Computed values

formula	space group	functional	remark	result
Ba4 Mn1 O8 Ta1	Cmmm	r2SCAN+U	-	magnetic moment per formula unit 0.00 μB
Ba1 Hf1 O6 Rb1 Ta1	P4/nmm	r²SCAN	-	net moment 0.00 μB/formula unit
Hg2 Mn2 S1 Te3	R3m	HSE	not the ground state	magnetic moment per formula unit 9.98 μB
Mg2 N3 Sb1	C2/m	r²SCAN	-	magnetic moment 0.00 μB per formula unit
Ca4 Re25	I4̄3m	r²SCAN	-	net magnetic moment 0.00 μB/formula unit
As4 Ba4 Mn3 N2 Ni1	P1	HSE	doubtful; another spin order may be lower	magnetic moment per formula unit 11.00 μB
lead scandium antimonate	Imm2	HSE	-	magnetic moment per formula unit 0.00 μB
Os2 Pt1 Re1 Ti4	I4/mmm	GGA-PBE	-	net moment 0.00 μB/formula unit